Calculated properties

GaKO2 (Pbca); r2SCAN shifted to the HSE06 gap; refractive index at long wavelengths: 1.68; electronic permittivity: 2.84; refractive index at 589 nm: 1.71; birefringence at long wavelengths: 0.004; birefringence at 589 nm: 0.004; Abbe number: 42
Cs3B6H12Se4Br (P63mc), (11-20) surface, terminated by 2 H, with Cs beneath; r2SCAN meta-GGA; outer atoms move out from slab middle (H): -0.01 Å
SmLa3N4 (P2/c); r2SCAN meta-GGA; electron mass (along [10−1]): 0.21 m_e; electron mass (along [101]): 0.33 m_e; electron mass (along b): 0.56 m_e
InTi4N (P21/m); r2SCAN meta-GGA; density of states within about 0.4 eV of the Fermi level: 0.833 states/eV per atom
Mn2BaPN (Cmcm); r2SCAN meta-GGA; distance to the next valence band of its spin: 0.00 eV
InSb(100) covered by Y2GeO5(10-1); r2SCAN+rVV10; work of separation: 0.70 J/m²; shortest distance across: 2.23 Å; interface dipole: -0.86 eV
LiAgAl2Se4 (I-4); r2SCAN meta-GGA; formation energy: -1.00 eV/atom
AlPd4Mg3 (I4/mmm); r2SCAN meta-GGA; volume: 15.3 Å³/atom
C12H24Br2CaN6O7 (C2); r2SCAN and r2SCAN+rVV10; electronic permittivity: 2.59; refractive index: 1.61; birefringence: 0.113; reflectance below the gap: 0.055; electronic polarisability: 42.5 Å³ per formula unit; highest polar longitudinal frequency: 3683 cm-1
Sr2SeBr2 (R-3m); r2SCAN+rVV10; exfoliation energy: 10.1 meV/Å²; exfoliation energy: 35 meV/atom; exfoliation energy from a better stacking: 11.0 meV/Å²; layer ionisation energy: 7.03 eV
ordered SrW0.5Mo0.5O3 (P21/c); r2SCAN+U; bulk over shear modulus: 2.32; longitudinal sound speed: 6.18 km/s; transverse sound speed: 3.23 km/s; mean sound speed: 3.62 km/s; Debye temperature: 458 K; minimum lattice thermal conductivity: 1.3 W/(m K)
ordered Ta0.5Nb0.5W0.5Mo0.5 (F-43m), uniaxially strained by +0.75% along [001]; HSE06 hybrid DFT; volume: 16.6 Å³/atom
Ba7Sb4O (C2/m); r2SCAN+rVV10; energy above hull: 106 meV/atom; cohesive energy: 3.96 eV/atom; density: 4.83 g/cm³; formation energy with spin-orbit coupling: -1.496 eV/atom
Zr5Sc2O13 (R3); r2SCAN meta-GGA; electronic permittivity: 4.87; ionic permittivity: 25.1; refractive index: 2.21; birefringence: 0.009; reflectance below the gap: 0.142; electronic polarisability: 30.9 Å³ per formula unit
InBiTe2 (R-3m); r2SCAN+rVV10; shear modulus: 24.9 GPa; Young's modulus: 61.2 GPa; Poisson ratio: 0.23; density: 7.33 g/cm³; hydrostatic bulk modulus: 36.9 GPa; universal anisotropy index: 3.2
Pt4B (I41/amd); r2SCAN meta-GGA; states at the Fermi level per eV per atom of its element (Pt 5d): 0.48; states at the Fermi level per eV per atom of its element (B 2p): 0.097
SnMn5O8 (C2); r2SCAN+U; bulk modulus: 144 GPa
Mg3MnO8B2 (C2/m); r2SCAN+U; formation energy: -2.75 eV/atom
Li2CuAs (P63/mmc); r2SCAN meta-GGA; permittivity at 633 nm (ε1): 12; permittivity at 633 nm (ε2): 4.9
AuRbI3 (C2/m), holes; HSE06 + spin-orbit coupling; Seebeck coefficient at 600 K (doping 1e+18 per cm³): 603 μV/K; Seebeck coefficient at 600 K (doping 1e+19 per cm³): 411 μV/K; Seebeck coefficient at 600 K (doping 1e+20 per cm³): 222 μV/K; Seebeck coefficient at 600 K (doping 1e+21 per cm³): 65 μV/K
Ni9Ge2As (P4/mmm), neutral antisite germanium on the nickel sublattice (site 4 of 4), 48-atom cell, μi = μi(pure element); HSE06 hybrid DFT (remark: doubtful: it includes the strain energy of another functional's geometry); formation energy: 0.81 eV
CuCaAs (P63/mmc), native arsenic interstitial; HSE06 hybrid DFT (remark: further charges may be stable); transition level above valence band (0/-1): 0.00 eV; transition level below conduction band (0/-1): 0.52 eV
monolayer HfS2 on NbN(100); r2SCAN+rVV10; unrelaxed work of separation: 1.628 J/m²; spacing: 2.589 Å; work function of the contact: 3.138 eV; change of vacuum level on adding the sheet: 1.853 eV
C15H10CsNO5 (P21); r2SCAN+rVV10; elastic constant (C11): 23.3 GPa; elastic constant (C12): 13.3 GPa; elastic constant (C13): 19.8 GPa; elastic constant (C22): 27.2 GPa; elastic constant (C23): 14.7 GPa; elastic constant (C33): 34.8 GPa